DFT results

Compound	Space group	Functional	Result
SrCu<sub>4</sub>SbP<sub>2</sub>	P4/mmm	r2SCAN	mean net atomic charge of Sr from Bader analysis 1.45 e; mean net atomic charge of Cu from Bader analysis 0.14 e; mean net atomic charge of Sb from Bader analysis -0.10 e; mean net atomic charge of P from Bader analysis -0.96 e
BaMn(PO<sub>4</sub>)F<sub>2</sub>	P2<sub>1</sub>/c	r2SCAN+U	mean net atomic charge of Ba from Bader analysis 1.72 e; mean net atomic charge of Mn from Bader analysis 1.99 e; mean net atomic charge of P from Bader analysis 3.87 e; mean net atomic charge of O from Bader analysis -1.51 e; mean net atomic charge of F from Bader analysis -0.77 e